Simulation summary

Ta2Zn4O9 [P-3c1] | HSE06 hybrid DFT | phonon thermal conductivity in the direction of highest conductivity at 300 K from HSE06 Boltzmann transport calculations: 3.03 W/(m K)
MgSiF6 [P312], temperature: 300 | HSE06 hybrid DFT | phonon thermal conductivity in the direction of highest conductivity at 300 K from HSE06 Boltzmann transport calculations: 10.78 W/(m K) | mean lattice contribution to the thermal conductivity at 300 K with all elements monoisotopic (Boltzmann equation, HSE06): 8.95 W/(m K) | 4ph share of the total scattering rate of heat-carrying phonons at 300 K (HSE06 phonon BTE): 9.1 % | HSE06 BTE mean free path Λ_50 at 50% thermal conductivity accumulation at 300 K: 23.7 nm | BTE-calculated a-axis lattice thermal conductivity κ_L at T = 300 K at the HSE06 level: 7.96 W/(m K) | BTE-calculated LTC along the b axis at 300 K using HSE06: 7.96 W/(m K)